- Sr3Sb2O3 (P63): r2SCAN unit cell volume 382.4 Å³, number of atoms in the cell 16
- Cu2Sb-type manganese aluminum germanide: PBEsol cell volume V 86.81 Å³, number of atoms in the cell 6
- ordered Si0.5Ge0.5 (P-6m2, #187): PBEsol volume of the unit cell 85.68 Å³, number of atoms in the cell 4, volume per atom 21.42 Å³
- marcasite-type iron diphosphide (Pnnm, #58): PBEsol unit cell volume 73.68 Å³, number of atoms in the cell 6
- Hf1 Ir1 Sn1 (F-43m, #216): PBEsol conventional cell volume 250.0 Å³, number of atoms in the cell 12
- As2 Cd1 K4 (R-3m, #166): PBEsol cell volume (hexagonal axes) 787.8 Å³, number of formula units Z 3
- Al2 B2 Nb3 W1 (P3m1, #156): HSE06 unit cell volume (8 atoms) 117.3 Å³
- Cu3ZnN (Pm-3m): r2SCAN conventional cell volume (Z = 1) 59.01 Å³
- Mo1 S4 Ti1 (P-6m2, #187): rev-vdW-DF2 unit cell volume 110.0 Å³, number of formula units Z 1
- Co2 Ga1 Ta1 (Fm-3m, #225): r2SCAN+rVV10 conventional cell volume 204.8 Å³, number of atoms in the cell 16, volume per atom 12.80 Å³
- Ca1 La1 (P4/nmm, #129): PBEsol unit-cell volume 149.5 Å³, number of formula units Z 2
- C14H8S6 (P21/c, #14): rVV10 (remark: doubtful: the cell isn't fully relaxed) conventional cell volume (Z = 4) 1434 Å³
- Al1 Hf8 Pb3 (P422, #89): PBEsol cell volume V (Z = 1) 263.7 Å³
- TiS2 (titanium(IV) sulfide) (P-3m1, #164): PBE+D3(BJ) unit cell volume (3 atoms) 53.79 Å³
- Hg1 Mg2 Se3 Te1 Zn1 (Pmm2, #25): r2SCAN unit-cell volume 222.0 Å³, number of formula units Z 1
- Co1 Mn1 Na1 Rb1 Se3 (C2/c, #15): r2SCAN cell volume 1558 Å³, number of formula units Z 8
- O9 Ta2 Zn4 (C2/c, #15): r2SCAN unit cell volume 1409 Å³, number of formula units Z 8
- SnO2 (stannic oxide) (P3221, #154): PBE volume of the conventional unit cell (Z = 3) 164.6 Å³
- H3 N3 Th2 (Cm, #8): r2SCAN+rVV10 cell volume V (Z = 2) 203.7 Å³
- La1 Ni1 (P63/mmc, #194): HSE06 unit cell volume (4 atoms) 93.17 Å³
- Cd1 H1 La1 Sr1 (P4/nmm, #129): rev-vdW-DF2 conventional cell volume 220.3 Å³, number of formula units Z 2
- S2 Sb1 Te1 Tl3 (Cm, #8): r2SCAN+rVV10 unit-cell volume 422.0 Å³, number of formula units Z 2
- Au1 Fe1 S4 Sr2 (Cmcm, #63): r2SCAN conventional cell volume 830.7 Å³, number of atoms in the cell 32
- Sb5 Se4 (I4/m, #87): r2SCAN+D3(BJ) cell volume V 507.6 Å³, number of formula units Z 2
- CoB (cobalt monoboride) (I41/amd, #141): PET-OMAD-S (machine-learned potential) unit-cell volume 121.1 Å³, number of atoms in the cell 16
- SmOCl (P4/nmm): PBEsol conventional cell volume 103.0 Å³, number of atoms in the cell 6, volume per atom 17.16 Å³
- Al3 In3 N1 P5 (P3m1, #156): PBEsol conventional cell volume (Z = 1) 253.6 Å³
- B2 C2 Sr1 (P4/mbm, #127): MACE-MPA-0 (machine-learned potential) cell volume 116.3 Å³, number of atoms in the cell 10
- AlB2-type TaB2 (P6/mmm): r2SCAN-L conventional cell volume (3 atoms) 27.53 Å³
- Cu3 Ge1 Y1 (P4mm, #99): r2SCAN unit cell volume (Z = 1) 81.32 Å³
- pyrite-type rhodium diselenide (Pa-3, #205): PBE+D3 unit-cell volume 217.4 Å³, number of formula units Z 4, volume per atom 18.12 Å³
- Mg1 O2 Zn1 (I-42d, #122): r2SCAN unit cell volume 188.9 Å³, number of formula units Z 4